crystal & symmetry & theory & remark & result \\
\hline
tetragonal CSi$_9$ & I$\bar{4}$, no. 82 & GFN1-xTB (tight binding) & - & volume of the unit cell 385.5 Å³; number of atoms in the cell 20; volume per atom 19.27 Å³ \\
monoclinic ordered ZrI$_2$Br$_{0.5}$Cl$_{0.5}$ & Pm, no. 6 & rev-vdW-DF2 & - & volume of the unit cell 281.6 Å³; number of atoms in the cell 8 \\
trigonal BaSb$_2$O$_6$ & P$\bar{3}$1m, no. 162 & r2SCAN & - & volume of the unit cell (Z = 1) 142.6 Å³; volume per atom 15.84 Å³ \\
PdNiCu & I4mm & PBEsol & - & volume of the unit cell 72.99 Å³; number of atoms in the cell 6; volume per atom 12.17 Å³ \\
tetragonal Nb$_4$Sn$_3$ & I4/mmm, no. 139 & r2SCAN & - & volume of the unit cell (Z = 2) 274.7 Å³ \\
cubic HgO & Pm$\bar{3}$m, no. 221 & r2SCAN & - & volume of the unit cell 26.75 Å³; number of formula units Z 1; volume per atom 13.37 Å³ \\
orthorhombic RbZnInAs$_2$ & Pnma, no. 62 & HSE06+D3 & - & volume of the unit cell 494.2 Å³; number of formula units Z 4 \\
Cs4RhO4 & I4/m & MACE-MPA-0 (machine-learned potential) & not the ground state & volume of the unit cell 462.1 Å³; number of formula units Z 2 \\